Simulation summary

triclinic GaSe2 in P1, no. 1 | r2SCAN+SOC (remark: The undoped crystal's own electrons and holes change the coefficient by 10 μV/K or more up to 10¹⁸ per cm³ at 900 K, and the second set's often at heavier doping and lower temperature too. Those values hang on the gap, and on giving electrons and holes the same relaxation time. r2SCAN usually makes a gap too narrow. HSE06 gives these bands a gap of 1.57 eV) | thermopower S (undoped, T = 600 K) -611 μV/K | thermopower S (undoped, T = 900 K) -437 μV/K
trigonal GaSiTe3 in P-31m, no. 162 | HSE06+SOC | thermopower S (undoped, T = 300 K) 79 μV/K | thermopower S (undoped, T = 600 K) -37 μV/K | thermopower S (undoped, T = 900 K) -94 μV/K